Calculated properties

LiBiO2 (Ibam) by r2SCAN+rVV10 => absolute value of eQV_zz/h at the bismuth nucleus 734 MHz, Bi NQR frequency ν_NQR (highest line) 115 MHz
AsTeSe2 (P1) by HSE06 hybrid DFT => calculated E_g (direct) 1.14 eV, calculated band gap in the presence of spin-orbit coupling 1.01 eV